| compound | space group | theory | result |
|---|---|---|---|
| orthorhombic ThTeCl2 | Cmc2_1, #36 | r2SCAN+rVV10 | volume of the unit cell (Z = 4) 486.1 Å³ |
| orthorhombic YTaO4 | Cmc2_1, #36 | MACE-MPA-0+D3(BJ) (machine-learned potential) | volume of the unit cell 321.6 Å³; number of atoms in the cell 24 |
| trigonal Sc2CS | P3m1, #156 | GGA-PBEsol | unit cell volume (4 atoms) 77.81 Å³ |
| tetragonal Zn2GeS4 | I-4, #82 | r2SCAN meta-GGA | cell volume (Z = 2) 289.2 Å³; volume per atom 20.66 Å³ |
| tetragonal SrRh2F11 | I4/mcm, #140 | r2SCAN meta-GGA | cell volume (56 atoms) 850.6 Å³ |
| monoclinic ordered Si0.5Ge2.5N4 | Pm, #6 | PET-OMat-S (machine-learned potential) | unit-cell volume (14 atoms) 172.7 Å³ |
| BaAlGaO3H2 | P-62c | GGA-PBEsol | conventional cell volume (16 atoms) 203.4 Å³ |
| rhombohedral AlBPN | R3m, #160 | r2SCAN meta-GGA | volume of the conventional unit cell (hexagonal axes, Z = 3) 137.9 Å³ |